AuAg9In2 (Cmmm), -1.2% biaxial strain in the (001) plane; DFT-PBE (remark: doubtful); E(ε) − E(0) 1.598 meV/atom
NaKH₂S₂ (Pm), -1% biaxial strain in the (001) plane; DFT (r2SCAN); E(ε) − E(0) 0.477 meV/atom; avg. in-plane stress (+ = tension) -0.395 GPa
B3N2As (I-4m2), -3% uniaxial strain along [100], other dimensions held; DFT-PBEsol; E(ε) − E(0) 14.04 meV/atom; uniaxial tensile stress (negative in compression) -18.80 GPa
TiZrS₂Se₂ (P3m1), -3% biaxial strain in the (0001) plane; MACE-MPA-0+D3(BJ) (machine-learned potential); E(ε) − E(0) 19.71 meV/atom; avg. in-plane stress (+ = tension) -5.108 GPa